First-principles data

Compound	Functional	Remark	S_vib(300 K) [k_B per atom]	Zero-point energy [meV atom⁻¹]
Co0.76B0.13Zr0.11 metallic glass	r²SCAN	a learned potential made the glass	3.36	42.5
amorphous Si51Ca39B10 oxynitride with 18% N	r2SCAN+rVV10	a learned potential made the glass	1.92	92.6
amorphous tin indium oxide (In/(Sn+In) = 0.28)	r2SCAN+rVV10	a learned potential made the glass	2.44	66.8
amorphous Hf85Zr9Sc6 oxynitride with 50% N	r2SCAN+rVV10	a learned potential made the glass	2.48	67.6
amorphous Ge15Te46Se39	r2SCAN+rVV10	a learned potential made the glass	5.54	22.3
amorphous zirconium barium oxynitride (Zr0.85Ba0.15O1.345N0.336)	r2SCAN+rVV10	a learned potential made the glass	2.45	64.7
amorphous Fe50Ta50	r²SCAN	a learned potential made the glass	4.22	29.7
amorphous Ni50Zr50	r²SCAN	a learned potential made the glass	4.33	28.2
amorphous Sn56Zn23In21 oxide	r2SCAN+rVV10	a learned potential made the glass	2.54	64.9
amorphous silicon aluminum oxynitride (Si0.53Al0.47O0.706N0.706)	r2SCAN+rVV10	a learned potential made the glass	1.43	102
a-Ge0.38Se0.33Sb0.29	r2SCAN+rVV10	a learned potential made the glass	5.02	24.6
a-SiH (atomic ratio Si:H = 58:42, mass density 1.881 g cm⁻³)	r2SCAN+rVV10	a learned potential made the glass	1.78	123